Computed values

In$_{3}$Ga$_{2}$As$_{5}$ (Imm2) by PBEsol -> volume of the conventional unit cell 517.3 Å³, number of formula units Z 2
LaBi2O4Cl (P4/mmm) by r²SCAN+rVV10 -> cell volume V (Z = 1) 140.4 Å³